Computed values

RhPd$_{3}$Si$_{2}$ (space group Pmc2$_{1}$)
functional: r2SCAN
formation energy: -0.70 eV per atom

Ta4NbGe3 (space group I4/mcm)
functional: r2SCAN
formation energy: -0.42 eV per atom

MgAg2Cu (space group I4/mmm)
functional: PBEsol
formation energy: -0.09 eV per atom

Cs4PbO3 (space group P21), (001) surface, ending in Cs over 2 Cs, from the bulk band edges
functional: HSE06
remark: The ionisation energy lies outside the usual range, so it may be wrong
surface electron affinity: -0.85 eV

Y$_{2}$ZnAl$_{2}$ (space group P4/mbm)
functional: r2SCAN
width of hyperbolic range: 0.00 eV
mean interband ε2 from 800 to 2500 nm: 37

B3 BeS, (111) in-plane biaxial strain of -1%
functional: MACE-MPA-0 (machine-learned potential)
energy relative to the unstrained cell: 2.306 meV/atom
mean in-plane stress, positive in tension: -2.655 GPa

C$_{10}$H$_{8}$ClMnN$_{3}$O$_{2}$ (space group P$\bar{1}$)
functional: r2SCAN+rVV10
bulk over shear modulus: 2.41
longitudinal sound speed: 3.14 km/s
transverse sound speed: 1.63 km/s
mean sound speed: 1.82 km/s
Debye temperature: 246 K
minimum lattice thermal conductivity: 0.73 W/(m K)

ScPd$_{2}$Ag (space group P4/mmm)
functional: HSE06
formation energy: -0.81 eV per atom

C38H24Co2N6O10 (space group P-1)
functional: r2SCAN+rVV10 shifted to the HSE06 gap
refractive index at long wavelengths: 1.83
electronic permittivity: 3.34
refractive index at 589 nm: 1.89
birefringence at long wavelengths: 0.468
birefringence at 589 nm: 0.539
Abbe number: 18

FeCoPI, freestanding sheet, +2% in-plane biaxial strain
functional: r2SCAN
remark: doubtful
energy relative to the unstrained cell: 8.574 meV/atom
mean in-plane stress, positive in tension: 1.931 N/m

Sc$_{12}$V$_{8}$C$_{19}$ (space group P2/m)
functional: r2SCAN
density: 4.41 g/cm³
energy above competing phases: 9 meV/atom
cohesive energy: 6.55 eV/atom
states at Fermi level: 0.31 per eV per atom

CsAgCdO2 (space group C2/m)
functional: MACE-MPA-0 (machine-learned potential)
formation energy: -0.90 eV per atom

Na$_{2}$Mn$_{2}$SnS$_{6}$ (space group C2/m)
functional: r2SCAN+SOC
magnetic anisotropy constant: 0.62 MJ/m³
magnetic anisotropy energy: 0.45 meV per magnetic atom

Pb3Zn2Sn3S8 (space group Cm)
functional: PET-OMAD-S (machine-learned potential)
volume: 22.5 Å³ per atom

CaMgAu (space group P-62m)
functional: r2SCAN
plasma frequency: 4.29 eV
rms Fermi velocity: 5.71 ×10⁵ m/s
resistivity times mean free path: 16.6 ×10⁻¹⁶ Ω m²
lowest plasma frequency: 4.01 eV
highest plasma frequency: 4.81 eV
resistivity times mean free path along best axis: 14.1 ×10⁻¹⁶ Ω m²

InAl3N4 (space group Cm), In vacancy
functional: HSE06
transition level above valence band (+3/+2): 0.44 eV
transition level below conduction band (+3/+2): 3.06 eV
transition level above valence band (0/-1): 1.63 eV
transition level below conduction band (0/-1): 1.87 eV
transition level above valence band (-1/-2): 2.09 eV
transition level below conduction band (-1/-2): 1.41 eV